Calculated properties

Compound	Symmetry	Case	Functional	Remark	Result
monoclinic Nb₂CoSr₃O₉	C2/m	-	r2SCAN+U	-	mh* (∥ a) 4.2 m_e; hole effective mass along b 11 m_e; hole mass parallel to the c-axis 43 m_e
trigonal Nb₂Li₂SeS₃	P3m1	-	DFT (r2SCAN)	-	mean Bader basin volume V_Bader of Li 3.4 Å^3; mean Bader basin volume V_Bader of Nb 13.9 Å^3; mean Bader basin volume V_Bader of Se 25.9 Å^3; mean Bader basin volume V_Bader of S 23.7 Å^3
orthorhombic Al₂Au₁₀Ca	Fmmm	-	DFT (r2SCAN)	-	DOS at the Fermi level (SOC included) 0.29 per eV per atom
V(CO3)2	P21/c	-	r2SCAN+U	-	Vzz(V) 6.69 ×10²¹ V/m²; EFG asymmetry parameter η at the V site 0.32; absolute value of the nuclear quadrupole coupling constant of vanadium 8.41 MHz; max. NQR freq. (V) 1.78 MHz; Vzz(C) 2.62 ×10²¹ V/m²; EFG asymmetry parameter η at the C site 0.34
TiAg	Pmma	+2.4% biaxial strain in the (010) plane, other dimensions held	hybrid DFT (HSE06)	-	wavenumber of the lowest-lying optical phonon at the Brillouin zone centre (negative if imaginary) 77.57 1/cm
rhombohedral In₄B₃P₆Sb	R3m	-	PET-OMat-S (machine-learned potential)	-	B0 73 GPa
Gd5Au2Sb	I4/mcm	-	DFT (r2SCAN)	-	g(EF) 0.91 per eV per atom
NiV(PO4)2	P21/m	-	PBEsol+U	without LO-TO splitting	ω_max(Γ) 1230 1/cm